Simulation summary

Compound & Symmetry & Functional & Result \\
\hline
Sr$_{2}$Pd$_{2}$Sn$_{3}$ & C2/m, no. 12 & DFT-r2SCAN & elastic stiffness constant C$_{11}$ 78.0 GPa; elastic stiffness constant C$_{12}$ 42.2 GPa; elastic stiffness constant C$_{13}$ 34.8 GPa; elastic stiffness constant C$_{22}$ 104 GPa; elastic stiffness constant C$_{23}$ 53.6 GPa; elastic stiffness constant C$_{33}$ 78.4 GPa \\
HfZrZn$_{2}$Al & Amm2, no. 38 & DFT-r2SCAN & elastic stiffness constant C$_{44}$ 91.6 GPa; elastic stiffness constant C$_{55}$ 68.7 GPa; elastic stiffness constant C$_{66}$ 95.3 GPa \\
KFeUS3 & Cmcm & DFT-r2SCAN & elastic stiffness constant C$_{11}$ 86.7 GPa; elastic stiffness constant C$_{12}$ 17.0 GPa; elastic stiffness constant C$_{13}$ 6.9 GPa; elastic stiffness constant C$_{22}$ 40.4 GPa; elastic stiffness constant C$_{23}$ 13.7 GPa; elastic stiffness constant C$_{33}$ 94.5 GPa \\
CuMnGaS$_{3}$ & Cm, no. 8 & r2SCAN and HSE06 & elastic stiffness constant C$_{46}$ -7.6 GPa \\